DFT results

r²SCAN+rVV10, from the optical spectrum run on Ga2CoMg [I4/mmm] finished: plasma energy of the free electrons = 4.52 eV
r²SCAN, from the optical spectrum run on GaNiZr [P-62m] finished: plasma energy of the free electrons = 2.86 eV
r²SCAN, from the optical spectrum run on Al6PtPd2 [P-3m1] finished: plasma energy of the free electrons = 7.76 eV
r²SCAN, from the optical spectrum run on neptunium antimonide [P4/mmm] finished: plasma energy of the free electrons = 4.33 eV
r²SCAN, from the optical spectrum run on AlCoFe2 [F-43m] finished: plasma energy of the free electrons = 6.35 eV
r²SCAN, from the optical spectrum run on BiO2 [P42/mnm] finished: plasma energy of the free electrons = 3.63 eV
r²SCAN, from the optical spectrum run on BiReO4 [Cmcm] finished: plasma energy of the free electrons = 3.69 eV
r²SCAN, from the optical spectrum run on La4Pt3 [R-3c] finished: plasma energy of the free electrons = 2.05 eV
r²SCAN, from the optical spectrum run on Ni4LaSr3H12 [Im-3m] finished: plasma energy of the free electrons = 4.19 eV
r²SCAN, from the optical spectrum run on Hf2YSrN4 [Imma] finished: plasma energy of the free electrons = 4.79 eV
r²SCAN, from the optical spectrum run on Zr9Hf3O4 [R32] finished: plasma energy of the free electrons = 1.67 eV
r²SCAN, from the optical spectrum run on Hg3Li [P63/mmc] finished: plasma energy of the free electrons = 6.58 eV